Computed values

With optB88-vdW+U+SOC, we obtain for KRbMnF5 in Pmmm (remark: doubtful: it includes the strain energy of another functional's geometry) an energy of mixing from Rb2MnF5 and K2MnF5 in the P4/mmm structure of -0.202 meV/atom.